Calculated properties

crystal	symmetry	case	functional	coefficient of the T-linear term in the electronic heat capacity [mJ/(mol K²)]
MoPd6Au2	C2/m	-	PBEsol+DMFT	21.636
CoNi3	C2/m	-	PBEsol+DMFT	66.32
TiIrCuIn	F-43m	-1.6% biaxial strain in the (111) plane	PBEsol+DMFT	8.376
Zr2Co2NiPd	C2/m	-	PBEsol+DMFT	20.730